DFT results

We ran r²SCAN+rVV10 on calcium iodide (CaI4) [P-1, triclinic] and found that its net moment is 0.00 μB/formula unit.
We ran PBEsol on Fe4SbAs [P4mm, tetragonal] (remark: another spin order may be lower) and found that its net moment is 6.93 μB/formula unit.